Crystal; Symmetry; Functional; Largest screened d-shell local moment in the paramagnetic phase [μ_B]; max. d-shell μ_inst [μ_B]; Quasiparticle mass enhancement factor m*/mb
cobalt iron vanadium sulfide Co4FeVS8; R3m; PBEsol+DMFT; 0.831; 1.876; 1.700